DFT results

Formula  Space group  System  Method  Remark  Result  experiment
AlMo$_{3}$O$_{6}$  No. 1  -  r²SCAN  -  formation energy -2.12 eV/atom  -
zircon-type HfSiO$_{4}$(100)/tetragonal Bi$_{2}$OS$_{2}$(001) heterointerface  -  -  r2SCAN+rVV10 with HSE06 band edges  -  valence offset (film less substrate) -3.26 eV; conduction offset (film less substrate) 3.09 eV  -
Zr$_{2}$CuAl  No. 38  -  r²SCAN  -  resistivity times mean free path along worst axis 23.9 ×10⁻¹⁶ Ω m²  -
CuMgCl$_{3}$  No. 11  -  r2SCAN+rVV10  -  mean electron effective mass 0.37 m_e  -
AuCrF$_{6}$  No. 148  -  r2SCAN+U  -  formation energy -2.03 eV/atom  -
RbCuS  No. 194  -  PET-OMat-S (machine-learned potential)  -  shear modulus (Hill average) 23.39 GPa; Young's modulus (Hill average) 58.62 GPa; elastic constant C11 93.83 GPa; elastic constant C12 33.21 GPa; elastic constant C13 16.74 GPa; elastic constant C33 54.22 GPa  -
amorphous Nb61Ti39 oxide  -  -  r2SCAN with HSE06's shift  a learned potential made the glass  calculated Tauc gap 4.13 eV; refractive index at 633 nm 2.298  -
ZrV2O6  Cm  -  r2SCAN+U shifted to the HSE06 gap  -  onset of direct absorption at 1 per μm 2.81 eV; calculated onset above band gap 0.07 eV; onset of direct absorption at 10 per μm 4.81 eV; direct absorption at 589 nm 0.00 per μm; efficiency of an ideal solar cell 0.5 μm thick by direct absorption 6.3 %  -
Sc3Pd2Ga3  P-62m  -  r²SCAN  -  field gradient Vzz (Sc) 2.52 ×10²¹ V/m²; field gradient's asymmetry (Sc) 0.47; quadrupole coupling size (Sc) 13.4 MHz; highest NQR line (Sc) 2.81 MHz; field gradient Vzz (Pd) 10.3 ×10²¹ V/m²; field gradient's asymmetry (Pd) 0.00  -
HfW2O8  P-3m1  holes  r2SCAN+SOC  -  Seebeck coefficient at 300 K (doping 1e+18 per cm³) 780 μV/K; Seebeck coefficient at 300 K (doping 1e+19 per cm³) 582 μV/K; Seebeck coefficient at 300 K (doping 1e+20 per cm³) 384 μV/K; Seebeck coefficient at 300 K (doping 1e+21 per cm³) 191 μV/K  -
Li$_{4}$OsH$_{6}$  No. 167  -  r²SCAN  -  rms displacement at 298 K (Li, c) 0.160 Å; rms displacement at 298 K (Li, perpendicular to c) 0.159 Å; rms displacement at 298 K (Os, c) 0.094 Å; rms displacement at 298 K (Os, perpendicular to c) 0.092 Å; rms displacement at 298 K (H, c) 0.176 Å; rms displacement at 298 K (H, perpendicular to c) 0.178 Å  -
chromium oxyhydroxide (CrO(OH))  No. 31  -  r2SCAN+U  -  rms displacement at 298 K (H, a) 0.131 Å; rms displacement at 298 K (H, b) 0.114 Å; rms displacement at 298 K (H, c) 0.114 Å  -
CrCo$_{3}$  No. 221  -  OFR2  doubtful: the cell isn't fully relaxed  density of states within about 0.4 eV of the Fermi level 1.339 states/eV per atom; largest spin moment on one atom 1.547 μB  -
MnPt7Sb2  I4/mmm  -  r²SCAN  -  largest spin moment within a sphere 4.14 μB  -
La3WO7  P21/m  (001) surface, ending in half a plane of O over O and O, from the bulk band edges  r2SCAN+U  -  surface ionization energy 3.78 eV  -
erlichmanite (osmium disulfide)  -  p-type conduction  HSE06+SOC  -  Seebeck coefficient at 600 K (doping 1e+18 per cm³) 462 μV/K; Seebeck coefficient at 600 K (doping 1e+19 per cm³) 584 μV/K; Seebeck coefficient at 600 K (doping 1e+20 per cm³) 392 μV/K; Seebeck coefficient at 600 K (doping 1e+21 per cm³) 206 μV/K  -
NbRh  No. 123  -  PET-OMat-S (machine-learned potential)  -  elastic constant C44 99.31 GPa; Poisson's ratio (Hill average) 0.353; longitudinal speed of sound in a polycrystal 5.434 km/s; transverse speed of sound in a polycrystal 2.592 km/s; elastic Debye temperature 344.4 K  -
RbCu(BF4)2  R-3  -  r²SCAN  -  mean electron effective mass 0.73 m_e  -
aluminum sulfide (Al$_{2}$S$_{3}$)  No. 9  -  r²SCAN  -  calculated least direct gap 3.05 eV  Al2S3 (α, P61): band gap = 4.1 eV (300 K)
NdMgNi$_{4}$H$_{7}$  No. 216  -  r²SCAN  -  net moment without 4f moments 0.00 μB per formula unit  -
Cu$_{2}$AuF$_{6}$  No. 15  -  r²SCAN  -  calculated band gap 1.25 eV  -
K$_{2}$Zn$_{2}$AsP  No. 187  -  r2SCAN+rVV10  -  energy above hull 7 meV/atom; cohesive energy 2.55 eV/atom; density 3.52 g/cm³  -
Ca2PtO4  Pbam  -  r²SCAN  -  nearest neighbours (Pt–O) 2.03 Å; nearest neighbours (Ca–O) 2.30 Å  -
SrCu2Au10  Fmmm  -  r²SCAN  -  nearest neighbours (Cu–Au) 2.65 Å; nearest neighbours (Au–Au) 2.72 Å; nearest neighbours (Sr–Au) 3.22 Å  -